With r2SCAN, we obtain for Pt2Ca3Sr (#26) an energy above hull of 11 meV/atom, a cohesive energy of 4.02 eV/atom, a states at Fermi level of 0.32 per eV per atom, an unenhanced Sommerfeld coefficient of 4.56 mJ/(mol K²), a density of 6.10 g/cm³ and a formation energy with spin-orbit coupling of -0.752 eV/atom. Calculations on Mo2Ti (#139) with r2SCAN yield an energy above hull of 0.0 meV/atom, a cohesive energy of 5.46 eV/atom, a states at Fermi level of 0.71 per eV per atom, an unenhanced Sommerfeld coefficient of 5.01 mJ/(mol K²) and a density of 8.46 g/cm³. With r2SCAN, we obtain for PdNb4Ta3 (#47) an energy above hull of 58 meV/atom, a cohesive energy of 6.77 eV/atom, a states at Fermi level of 0.89 per eV per atom, an unenhanced Sommerfeld coefficient of 16.72 mJ/(mol K²), a density of 12.04 g/cm³ and a formation energy with spin-orbit coupling of -0.061 eV/atom. Calculations on Ti6KS8 (#147) with r2SCAN yield an energy above hull of 0.0 meV/atom, a cohesive energy of 5.18 eV/atom, a states at Fermi level of 0.44 per eV per atom, an unenhanced Sommerfeld coefficient of 15.8 mJ/(mol K²) and a density of 3.62 g/cm³. Calculations on Ir2W (#62) with r2SCAN yield an energy above hull of 0.0 meV/atom, a cohesive energy of 7.77 eV/atom, a states at Fermi level of 0.25 per eV per atom, an unenhanced Sommerfeld coefficient of 1.74 mJ/(mol K²), a density of 21.5 g/cm³ and a formation energy with spin-orbit coupling of -0.362 eV/atom. With r2SCAN, we obtain for Pt7Y3Ge2 (#65) an energy above hull of 0.0 meV/atom, a cohesive energy of 6.09 eV/atom, a states at Fermi level of 0.37 per eV per atom, an unenhanced Sommerfeld coefficient of 10.4 mJ/(mol K²), a density of 13.26 g/cm³ and a formation energy with spin-orbit coupling of -1.066 eV/atom. Calculations on CrRh2Se4 (C2/m) with r2SCAN yield an energy above hull of 42 meV/atom, a states at Fermi level of 0.24 per eV per atom, an unenhanced Sommerfeld coefficient of 3.92 mJ/(mol K²) and a density of 7.06 g/cm³. With r2SCAN+rVV10, we obtain for ScSrP (#129) an energy above hull of 104 meV/atom, a cohesive energy of 4.29 eV/atom, a states at Fermi level of 0.47 per eV per atom, an unenhanced Sommerfeld coefficient of 3.33 mJ/(mol K²) and a density of 3.19 g/cm³. Calculations on PdY2As2 (#186) with r2SCAN yield an energy above hull of 23 meV/atom, a cohesive energy of 5.10 eV/atom, a states at Fermi level of 0.14 per eV per atom, an unenhanced Sommerfeld coefficient of 1.60 mJ/(mol K²) and a density of 6.55 g/cm³. Calculations on ZnFe4V3 (#166) with r2SCAN yield an energy above hull of 85 meV/atom, a cohesive energy of 4.30 eV/atom, a states at Fermi level of 0.79 per eV per atom, an unenhanced Sommerfeld coefficient of 14.88 mJ/(mol K²) and a density of 7.27 g/cm³. Calculations on Pt6Co7 (#166) with r2SCAN yield an energy above hull of 39 meV/atom, a cohesive energy of 5.26 eV/atom, a states at Fermi level of 0.74 per eV per atom, an unenhanced Sommerfeld coefficient of 22.6 mJ/(mol K²), a density of 15.48 g/cm³ and a formation energy with spin-orbit coupling of -0.081 eV/atom. Calculations on Sc2HfAl (P4/mmm) with r2SCAN yield an energy above hull of 66 meV/atom, a cohesive energy of 4.72 eV/atom, a states at Fermi level of 0.83 per eV per atom, an unenhanced Sommerfeld coefficient of 7.80 mJ/(mol K²), a density of 5.74 g/cm³ and a formation energy with spin-orbit coupling of -0.220 eV/atom.